First-principles data

Q: What does r2SCAN+rVV10 give for Mo2SeS3 (P-6m2)?
A: The average volume of molybdenum atoms by Bader partitioning is 12.7 Å^3, the average volume of selenium atoms by Bader partitioning is 22.9 Å^3 and the average volume of sulfur atoms by Bader partitioning is 21.2 Å^3.